Formula  Symmetry  Method  Remark  Result
Sn7S3Se4  R3m  DFT-PBEsol  -  unit cell volume (hexagonal axes) 1055 Å³; number of atoms in the cell 42; volume per atom 25.13 Å³
Bi2SnS4  R-3m, rhombohedral  DFT-r2SCAN  -  cell volume (hexagonal axes, 21 atoms) 557.6 Å³
GeSi15  Amm2, orthorhombic  GFN1-xTB (tight binding)  -  cell volume V (32 atoms) 708.0 Å³; volume per atom 22.13 Å³
PtI3Br  Cc, monoclinic  r2SCAN+rVV10  -  cell volume V (Z = 4) 680.4 Å³
rhombohedral Sb  R-3m  DFT-r2SCAN  -  unit-cell volume (hexagonal axes, 6 atoms) 189.5 Å³
Ca2GeO4  P-3m1  DFT-r2SCAN  -  cell volume (14 atoms) 204.3 Å³
Ag3Cd  Pm-3m, cubic  DFT-HSE06  -  cell volume (Z = 1) 73.63 Å³
PrCoSi  P4/nmm, tetragonal  DFT-r2SCAN  doubtful  cell volume 113.8 Å³; number of atoms in the cell 6
Ca2NbPbO6  P4/mmm  MACE-MPA-0 (machine-learned potential)  -  unit-cell volume (Z = 1) 148.1 Å³; volume per atom 14.81 Å³
NbTeCl  C2/m, monoclinic  r2SCAN+D4  -  conventional cell volume (12 atoms) 299.5 Å³
ZnSe  I4/m, tetragonal  MACE-MPA-0 (machine-learned potential)  -  unit cell volume (Z = 8) 450.9 Å³; volume per atom 28.18 Å³
MnIr2O5  C2/c  r2SCAN+U  -  cell volume (Z = 4) 354.2 Å³
RbGaSbH  P3m1, trigonal  DFT-r2SCAN  -  cell volume V 105.5 Å³; number of formula units Z 1; volume per atom 26.36 Å³
CrF2  P2_1/c, monoclinic  r2SCAN+U+rVV10  -  unit cell volume 76.98 Å³; number of formula units Z 2
Na2ZnGe  Cmcm, orthorhombic  DFT-r2SCAN  -  conventional cell volume 365.1 Å³; number of atoms in the cell 16
Ga2PoSe4  I4/m, tetragonal  r2SCAN+rVV10  -  conventional cell volume 370.3 Å³; number of formula units Z 2